At the r2SCAN level, HSSc (space group P-6m2, hexagonal) shows a distance to the convex hull of 0.0 meV/atom, a cohesive energy of 4.67 eV atom⁻¹ and a crystallographic density D_x of 3.47 g/cm³. According to r²SCAN+rVV10, the rubidium scandium telluride RbSc5Te8 (space group C2/m, monoclinic) has a distance to the convex hull of 0.0 meV/atom, a cohesive energy of 4.46 eV atom⁻¹, a crystallographic density D_x of 5.03 g/cm³ and a formation energy with SOC of -1.460 eV atom⁻¹.